Computed values

- FeMoO5 (P-1): r2SCAN+U cell volume 373.0 Å³, number of atoms in the cell 28, volume per atom 13.32 Å³
- wurtzite cadmium(II) selenide (P6_3mc): PBE+D3(BJ) cell volume 116.1 Å³, number of atoms in the cell 4, volume per atom 29.03 Å³
- ScGa4 (Imma): r2SCAN cell volume 343.0 Å³, number of atoms in the cell 20
- LaPd2Zn (Pnma): r2SCAN cell volume (Z = 4) 311.8 Å³, volume per atom 19.49 Å³